tetragonal Zr3Sr2Ba2O8Se2 (space group I4/mmm, tetragonal) by r²SCAN => rigidity modulus 69 GPa, modulus of elasticity in tension 168 GPa
orthorhombic Mo2WTa (space group Immm, orthorhombic) by r²SCAN => average volume per atom 16.2 Å3/atom